{"formula": "Bi2Te2Se", "sg": "R-3m", "case": "2D sheet, N = 2 layers", "xc": "PBE+D3(BJ)", "cleavage energy Ecl [J/m²]": 0.44}
{"formula": "Na2Au", "sg": "I4/mcm", "xc": "PBEsol", "lattice parameter a [Å]": 7.280, "c lattice constant [Å]": 5.560, "crystal density [g/cm^3]": 5.475, "average nearest-neighbor distance [Å]": 2.949, "observed": "a = 7.402, c = 5.511 Å (Fe2B type)"}